| Compound | Symmetry | Theory | Remark | Result |
|---|---|---|---|---|
| PmHBr2 | P63/mmc, No. 194 | rev-vdW-DF2 | 4f levels left out | monolayer ionization potential 7.10 eV; computed ΔE (lowest direct gap − fundamental gap, free-standing 1L) 0.08 eV; computed bandgap difference ΔE_g (isolated layer minus bulk crystal) 0.39 eV; vacuum level difference across the freestanding monolayer 0.00 eV |
| alpha-TiNI | Pmmn | rev-vdW-DF2 | - | monolayer ionization potential 5.49 eV; vacuum level difference across the freestanding monolayer 0.00 eV; computed bandgap difference ΔE_g (isolated layer minus bulk crystal) 0.00 eV; net magnetic moment per unit area of a freestanding monolayer 0 μB per nm² |